Mo2Bi2O7 (space group Fd-3m, no. 227); DFT (r2SCAN); mean atomic volume: 13.1 Å³/atom
Ca5Sb3 (space group P63/mcm, no. 193); r²SCAN+rVV10; ΔHf: -1.19 eV/atom
BiSbTe2Se2 (space group Cm, no. 8), under 0.5 GPa pressure; DFT (r2SCAN); mean atomic volume: 33.4 Å³/atom
Al2Pt8Si (space group C2/m, no. 12); DFT (r2SCAN); zz component of the Al electric-field-gradient tensor in its principal axis system: 2.50 ×10²¹ V/m²; aluminum electric field gradient (EFG) asymmetry parameter: 0.43; size of the Al NMR quadrupolar coupling CQ: 8.85 MHz; highest ν_NQR(Al): 2.57 MHz; zz component of the Si electric-field-gradient tensor in its principal axis system: -1.20 ×10²¹ V/m²; silicon electric field gradient (EFG) asymmetry parameter: 0.35
TiZrBa2O6 (space group Fm-3m, no. 225), (110) facet, terminated by 2 O, with Ba2ZrTiO2 beneath; DFT (r2SCAN); specific surface energy: 1.51 J m⁻²
Sn3Sc7 (space group Immm, no. 71); DFT (r2SCAN); partial DOS of Sc 3d states at EF per eV and Sc atom: 0.82; partial DOS of Sn 5s states at EF per eV and Sn atom: 0.005; partial DOS of Sn 5p states at EF per eV and Sn atom: 0.11
RhRuSrGe2 (space group I-4m2, no. 119); DFT (r2SCAN); imaginary part of the interband dielectric function at 3 eV: 12; imaginary part of the interband dielectric function at 5 eV: 7.6
Ga3BP4 (space group R3m, no. 160), +2% uniaxial strain parallel to [0001]; hybrid DFT (HSE06); theoretical Eg: 1.64 eV
AlNi5Sc12 (space group Immm, no. 71); DFT (r2SCAN); Fermi-level density of states: 0.93 per eV per atom
Ga8Pd3Ho3 (space group Immm, no. 71); DFT (r2SCAN); coherence length ξ of the defect-free superconductor calculated with the r2SCAN functional: 4566 nm; intrinsic London penetration depth calculated with r²SCAN: 72 nm; r2SCAN-calculated λ × mean-squared phonon energy: 87 meV²; logarithmic moment ω_log of the Eliashberg spectral function at the r2SCAN level: 13.4 meV
calcium orthotellurate (space group P21/c, no. 14), native Ca interstitial (Ca_i), in the growth regime where the defect forms most readily; r²SCAN with HSE06 band edges (remark: further charges may be stable); formation energy (EF = Eg/2): 4.33 eV
MnTc3O8 (space group C222); DFT (r2SCAN); mass density: 5.53 g/cm³; energy above the convex hull of competing phases: 142 meV/atom; cohesive energy: 5.33 eV/atom; DOS(EF): 0.19 per eV per atom
Ir3Si(101)/LiTa3O8(010) contact; r²SCAN+rVV10 with HSE06 band edges (remark: this method failed a lab check: a barrier's change between two metals on one substrate); Ec − EF at the interface: 1.33 eV; EF − Ev at the interface: 3.58 eV
Ni9Ge4B2 (space group I-42m, no. 121); DFT (r2SCAN); hyperbolic spectral bandwidth Δ(ħω): 0.00 eV; average interband contribution to Im(ε) in the 800–2500 nm range: 37
Cu2ScMg (space group Fm-3m, no. 225), (111) in-plane biaxial strain of +2%, no out-of-plane cell relaxation; hybrid DFT (HSE06); lowest ω_opt(Γ) (< 0 if imaginary): 77.95 cm⁻¹
B33 nitinol (space group Cmcm, no. 63), partner: Cu(001), face: (0 1 0); DFT (r2SCAN); work of adhesion Wad on Cu(001) (r2SCAN): 2.94 J m⁻²; wetting ratio with the copper (001) surface calculated using the r²SCAN meta-GGA: 0.841; interfacial energy with Cu(001) (r2SCAN): 0.68 J m⁻²